r2SCAN+rVV10 gives ZnPdGa2Te5 (zinc palladium gallium telluride) (P2_1/m, no. 11) a cell volume V of 1026 Å³ and a number of atoms in the cell of 36.